Task: estimate the r²SCAN result for Sc3P2Se (P-3m1, trigonal).
Answer: unscreened Drude plasma energy 3.68 eV, lowest unscreened intraband plasma energy over electric-field directions 2.43 eV, lowest bulk plasmon energy 1.25 eV, interband threshold energy Eib 0.42 eV, width of the transparent region above the plasmon frequency 0.00 eV and αs (opaque sample) 61 %

Task: estimate the r²SCAN result for LaCu2Sn (P63/mmc).
Answer: unscreened Drude plasma energy 3.89 eV, lowest unscreened intraband plasma energy over electric-field directions 3.05 eV, lowest bulk plasmon energy 12.91 eV, αs (opaque sample) 47 %, luminous transmittance of a 10 nm thick film 24 % and width of the hyperbolic region 0.00 eV

Task: estimate the r²SCAN result for Sr6Mg7 (R-3m).
Answer: unscreened Drude plasma energy 3.31 eV, lowest unscreened intraband plasma energy over electric-field directions 3.16 eV, lowest bulk plasmon energy 9.00 eV, −ε1/ε2 at 633 nm 1.9, αs (opaque sample) 24 % and luminous transmittance of a 10 nm thick film 51 %

Q: What does r²SCAN give for ScCu3Zn2 (P6_3/mmc, hexagonal)?
A: The unscreened Drude plasma energy is 5.60 eV, the lowest bulk plasmon energy is 12.92 eV, the −ε1/ε2 at 633 nm is 0.82, the αs (opaque sample) is 31 %, the luminous transmittance of a 10 nm thick film is 38 % and the width of the hyperbolic region is 0.00 eV.

Q: What does r²SCAN give for IrPdAl4 (C2/m, monoclinic)?
A: The unscreened Drude plasma energy is 4.25 eV, the lowest unscreened intraband plasma energy over electric-field directions is 3.43 eV, the lowest bulk plasmon energy is 18.24 eV, the αs (opaque sample) is 50 %, the luminous transmittance of a 10 nm thick film is 24 % and the width of the hyperbolic region is 0.00 eV.

Q: What does r²SCAN give for TaMnFeIr (F-43m, cubic)?
A: The unscreened Drude plasma energy is 3.03 eV, the lowest bulk plasmon energy is 16.01 eV, the αs (opaque sample) is 43 %, the luminous transmittance of a 10 nm thick film is 15 % and the average interband ε₂ between 800 and 2500 nm is 36.

Task: estimate the r²SCAN result for Sr2Cu3Si (Pmm2, orthorhombic).
Answer: unscreened Drude plasma energy 3.65 eV, lowest unscreened intraband plasma energy over electric-field directions 2.63 eV, lowest bulk plasmon energy 11.18 eV, −ε1/ε2 at 633 nm 0.53 and αs (opaque sample) 42 %

Task: estimate the r²SCAN result for CaLaMgIn (F-43m, cubic).
Answer: unscreened Drude plasma energy 2.92 eV, lowest bulk plasmon energy 10.12 eV, −ε1/ε2 at 633 nm 0.11, αs (opaque sample) 41 %, luminous transmittance of a 10 nm thick film 20 % and average interband ε₂ between 800 and 2500 nm 29

Task: estimate the r²SCAN result for LaRu2As2 (P4/nmm, tetragonal).
Answer: unscreened Drude plasma energy 3.78 eV, lowest unscreened intraband plasma energy over electric-field directions 2.45 eV, lowest bulk plasmon energy 16.66 eV, αs (opaque sample) 47 %, luminous transmittance of a 10 nm thick film 29 % and width of the hyperbolic region 0.00 eV

Task: estimate the r²SCAN result for Mg2Ni3In2 (R-3m, rhombohedral).
Answer: unscreened Drude plasma energy 4.84 eV, lowest unscreened intraband plasma energy over electric-field directions 4.16 eV, lowest bulk plasmon energy 13.01 eV, −ε1/ε2 at 633 nm 0.61, αs (opaque sample) 39 % and luminous transmittance of a 10 nm thick film 41 %

Task: estimate the r2SCAN+rVV10 result for SrVP (P4/nmm, tetragonal).
Answer: unscreened Drude plasma energy 1.59 eV, lowest unscreened intraband plasma energy over electric-field directions 0.85 eV, lowest bulk plasmon energy 14.65 eV, αs (opaque sample) 57 %, luminous transmittance of a 10 nm thick film 40 % and width of the hyperbolic region 0.00 eV

Task: estimate the r²SCAN result for Y2ZrPd3Al3 (Amm2, orthorhombic).
Answer: unscreened Drude plasma energy 3.69 eV, lowest unscreened intraband plasma energy over electric-field directions 2.60 eV, lowest bulk plasmon energy 14.98 eV, αs (opaque sample) 43 %, luminous transmittance of a 10 nm thick film 22 % and width of the hyperbolic region 0.00 eV